Within DFT-HSE06, Zr$_8$CoNiGa$_2$ in P422 is found to have a mean atomic volume of 19 Å3/atom. AuHg3Br in R-3m was studied in r2SCAN+rVV10, where its interband contribution to ε$_2$ at 0.5 eV equals 6.9, its interband contribution to ε$_2$ at 0.75 eV equals 9.0, its interband contribution to ε$_2$ at 1 eV equals 10, its interband contribution to ε$_2$ at 1.25 eV equals 5.4, its interband contribution to ε$_2$ at 1.5 eV equals 5.7 and its interband contribution to ε$_2$ at 2 eV equals 9.4. rhombohedral Cs3Pa3US8 in R-3m was studied in r2SCAN+rVV10, where its mean atomic volume equals 31 Å3/atom. Ni$_2$AlSi$_2$ in P$\bar{3}$m1 was studied in DFT-r2SCAN, where its shear elastic modulus equals 63.7 GPa, its Young's modulus E equals 170 GPa, its Poisson's ratio equals 0.33, its D$_{calc}$ equals 5.32 g/cm^3, its K equals 170 GPa and its universal anisotropy index A^U equals 1.1. Zr$_3$Hf$_3$GeSi$_2$ in P$\bar{6}$2m was studied in GAM, where its computed energy band gap equals 0.0 eV. SnSe in P3m1 (+1.2% biaxial strain in the (0001) plane) was studied in r2SCAN+rVV10, where its wavenumber of the lowest-lying optical phonon at the Brillouin zone centre (negative if imaginary) equals 142.8 cm-1. Ca$_3$Au$_2$Zn$_2$Sb$_4$ in P$\bar{3}$m1 was studied in PET-MAD-S 1.6 (machine-learned potential), where its formation energy from the elements equals -0.7 eV/atom. Within r2SCAN+rVV10 with HSE06 band edges, P-3m1 HfS2(0001) on P63/m Si3N4(0001) is found to have a valence-band offset (film minus the substrate) of -0.58 eV and a conduction-band offset (film minus the substrate) of -4.52 eV. Conduction electrons in Ba$_2$PrSbO$_6$ in R$\bar{3}$ was studied in r2SCAN + spin-orbit coupling, where its Seebeck coefficient α for a doping density of 1e+18/cm³ at 900 K equals -666 μV K⁻¹, its Seebeck coefficient α for a doping density of 1e+19/cm³ at 900 K equals -468 μV K⁻¹, its Seebeck coefficient α for a doping density of 1e+20/cm³ at 900 K equals -273 μV K⁻¹ and its Seebeck coefficient α for a doping density of 1e+21/cm³ at 900 K equals -105 μV K⁻¹. Within r2SCAN+rVV10, Pm-3n Nb3Au(110) on F-43m TiPtGe(110) (remark: this method failed a lab check: work of separation) is found to have an interfacial work of separation of 3.97 J/m2. Within DFT-r2SCAN, DyZnAl in P6$_3$/mmc (remark: metallic, and in good metals electrons carry most of the heat) is found to have a ratio of bulk modulus to shear modulus of 1.29, a longitudinal sound velocity v$_L$ of 4.77 km s⁻¹, a transverse acoustic velocity of 2.94 km s⁻¹, an average elastic wave velocity v$_m$ of 3.25 km s⁻¹, a Debye temp. of 354 K and a κ$_{min}$ of 0.79 W/m-K. Within r2SCAN+rVV10, Pb(XeF2)3(AsF6)2 in C2/m is found to have a D$_{calc}$ of 4.65 g/cm^3.